Mn2FeAl in Imm2 by PBEsol+DMFT at 600 K with a fixed double counting => magnetic-ion contribution to the states at the poorer edge of the DMFT gap (0 if there is no gap or a wide band sets it) 0.00 %
cubic RuPtAl$_{2}$ in Fm-3m by r²SCAN => partial DOS of Ru 4d states at E$_{F}$ per eV and Ru atom 0.53, partial DOS of Pt 5d states at E$_{F}$ per eV and Pt atom 0.21, partial DOS of Al 3p states at E$_{F}$ per eV and Al atom 0.10
monoclinic BaSrB$_{2}$O$_{5}$ in P2$_{1}$/c by r²SCAN => m$_{e}$* 0.51 m_0
tetragonal Sr$_{4}$Fe$_{3}$MoO$_{12}$ in P4/mmm by r²SCAN+U and HSE06 (remark: has imaginary modes) => high-frequency relative permittivity 6.77, refractive index (RI) 2.60, optical anisotropy Δn 0.373, normal-incidence reflectivity from ε$_{∞}$ 0.198, electronic dipole polarizability 37.9 Å³ per formula unit, highest LO frequency of the IR-active modes 761 1/cm
Ca3TiAl2O9 in P-3m1 by PBEsol => volume per atom 10.6 Å³/atom
BaIn2Se4 in Fddd by r²SCAN+rVV10 => m$_{e}$* 0.26 m_0
hexagonal Al$_{7}$C$_{3}$N$_{3}$ in P6$_{3}$mc, C(1s) photoemission peak, reference: graphite, in space group 194 by r²SCAN => binding energy below the Fermi energy 281.58 eV, core-level ΔE$_{b}$ -2.82 eV, initial-state core-level shift -2.13 eV, final-state contribution to the core-level shift -0.68 eV
trigonal FeAsO$_{4}$ in P3$_{1}$21 by r²SCAN+U => B$_{0}$ 25 GPa